Crystal & Space group & Functional & Result \\
\hline
Ca6La2NiC & No. 164 & r2SCAN & cohesive energy per atom 3.34 eV per atom \\
NbMoS3 & No. 11 & r2SCAN & cohesive energy per atom 5.24 eV per atom; electronic DOS g(EF) 0.283 per eV per atom \\
Li3MgNpO6 & No. 5 & r2SCAN & cohesive energy per atom 5.08 eV per atom \\
Mg6SbPN2 & No. 123 & r2SCAN & cohesive energy per atom 3.39 eV per atom \\
ScRh4Ir & C2/m & r2SCAN & cohesive energy per atom 5.93 eV per atom; electronic DOS g(EF) 0.879 per eV per atom \\